First-principles data

## OsO2Cl2 [I4/mmm]
r2SCAN+D3(BJ) results
a-axis length: 3.692 angstrom
length of lattice vector c: 14.08 angstrom
mass density: 5.071 g/cc
average nearest-neighbor distance: 2.035 angstrom
mean interlayer d-spacing: 7.041 angstrom

## monoclinic Ba1 Be1 N3 U1 [P2_1/m, #11]
r2SCAN results
number of 2p electrons per nitrogen atom in filled states: 4.0
occupied N 2p band centre relative to the VBM: -3.04 eV

## C [Fd-3m], on the r2SCAN structure
G0W0 from r2SCAN results
computed smallest direct band-gap energy E_g,dir: 7.65 eV
experimental value: smallest direct gap 7.0 eV (diamond, approximate, optical spectrum threshold)

## orthorhombic Ag1 Se1 Sr1 Te2 Y1 [Cmcm, #63]
r2SCAN + SOC results
remark: The undoped crystal's own electrons and holes change the coefficient by 10 μV/K or more up to 10¹⁸ per cm³ at 900 K, and the second set's often at heavier doping and lower temperature too. Those values hang on the gap, and on giving electrons and holes the same relaxation time. r2SCAN usually makes a gap too narrow. HSE06 gives these bands a gap of 1.37 eV
S_a (undoped, 600 K): -65 μV/K
S_a (undoped, 900 K): -112 μV/K
intrinsic Seebeck coefficient along the b axis at 600 K: 207 μV/K
intrinsic Seebeck coefficient along the b axis at 900 K: 184 μV/K
thermopower S (undoped, c direction, 600 K): -37 μV/K
thermopower S (undoped, c direction, 900 K): -39 μV/K

## orthorhombic Hf1 O3 Sr1 [Pnma, #62], neutral vacancy on the oxygen sublattice, O-rich
r2SCAN results
defect formation energy: 7.16 eV

## tetragonal Al1 In1 Zr2 [I4/mmm, #139]
HSE06 results
cell volume per atom: 20.5 Å3/atom

## tetragonal Ag1 Ca1 N1 Sr2 [P4/mmm, #123]
r2SCAN+rVV10 results
ε″ (interband, 0.5 eV): 33
ε″ (interband, 0.75 eV): 9.0
ε″ (interband, 1 eV): 4.6
ε″ (interband, 1.25 eV): 3.0
ε″ (interband, 1.5 eV): 2.5
ε″ (interband, 2 eV): 3.8

## ErSb(100)/ZnGa2O4(100) junction
r2SCAN+rVV10 results
closest atomic contact across the interface: 2.10 angstrom
interface dipole (ID): -0.84 eV

## cubic Al20 Lu1 V2 [Fd-3m, #227]
r2SCAN results
5d-projected local density of states at the Fermi level per eV per lutetium atom: 0.46
4f-projected local density of states at the Fermi level per eV per lutetium atom: 0.004
3d-projected local density of states at the Fermi level per eV per vanadium atom: 0.79
3p-projected local density of states at the Fermi level per eV per aluminum atom: 0.17

## orthorhombic Ba2 Ga1 Sc1 Se5 [Cmc2_1, #36]
r2SCAN+rVV10 results
effective mass of electrons: 0.31 m_e

## rhombohedral B2 O6 Sn1 V1 [R-3, #148]
PBEsol results
total magnetic moment per atom: 0.10 μB/atom

## tetragonal Al1 Ga1 Se4 Zn1 [I-4, #82], T = 300 K
r2SCAN results
cutoff frequency for 50% of the phonon heat transport: 44 cm-1
cutoff frequency for 90% of the phonon heat transport: 85 cm-1

## BaSrMgSn [F-43m]
HSE06 results
computed electronic band gap: 0.00 eV

## monoclinic Bi2O3, T = 300 K
r2SCAN results
lattice thermal conductivity (κ_l) along [100]: 2.1 W m-1 K-1
lattice contribution to the b-axis thermal conductivity: 1.4 W m-1 K-1
κ_L along c: 1.9 W m-1 K-1

## monoclinic Cd1 Hg1 Se3 Te1 Zn2 [Cm, #8]
r2SCAN results
effective mass of electrons: 0.08 m_e

## tetragonal Ag2 Cd1 O4 [I4_1/amd, #141], T = 300 K
r2SCAN results
median phonon mean free path for heat conduction: 29 nm
κ-weighted median phonon speed: 3.5 km/s
median lifetime of the phonons responsible for heat conduction: 6.0 ps

## P42/mnm TiO2(100) on Fm-3m CaTe(100)
r2SCAN+rVV10 results
work of separation: 0.80 J/m²
closest atomic contact across the interface: 2.29 angstrom
interface dipole (ID): 0.70 eV

## tetragonal Co2 Ir1 Ti1 [P4/mmm, #123]
r2SCAN results
cell volume per atom: 12.8 Å3/atom

## orthorhombic C2 Nb2 Zr1 [Immm, #71]
r2SCAN results
square root of the a-axis mean-square displacement of Zr at 298 K: 0.050 angstrom
b-axis RMS displacement of Zr at 298 K: 0.078 angstrom
root-mean-square displacement of zirconium along the c axis at 298 K: 0.050 angstrom
square root of the a-axis mean-square displacement of Nb at 298 K: 0.049 angstrom
b-axis RMS displacement of Nb at 298 K: 0.048 angstrom
root-mean-square displacement of niobium along the c axis at 298 K: 0.054 angstrom

## BaSnSb2S6 [P21/c]
r2SCAN+rVV10 results
heat of formation: -0.85 eV/atom

## CdBeS2 [Pna21]
r2SCANh results
computed electronic band gap: 3.66 eV

## infinite-layer LaNiO2, T = 300 K
r2SCAN+U results
lattice thermal conductivity (κ_l) along [100]: 7.3 W m-1 K-1
lattice contribution to the b-axis thermal conductivity: 7.3 W m-1 K-1
κ_L along c: 6.1 W m-1 K-1

## Lu3Co11B4 [P6/mmm]
r2SCAN results
saturation magnetic polarisation J_s: 0.60 T

## cubic Ca3 Ge4 Rh4 [I-43m, #217]
r2SCAN results
ε″ (interband, 0.5 eV): 69
ε″ (interband, 0.75 eV): 52
ε″ (interband, 1 eV): 38
ε″ (interband, 1.25 eV): 18
ε″ (interband, 1.5 eV): 13
ε″ (interband, 2 eV): 13